First-principles data

zinc-blende SiGe (space group F-43m) (+2.25% uniaxial strain along [110], other dimensions held) was studied in r2SCAN meta-GGA, where its calculated smallest direct gap equals 1.767 eV.

Zr6N5 (space group C2/m, monoclinic) was studied in r2SCAN meta-GGA, where its E_form equals -1.8 eV/atom.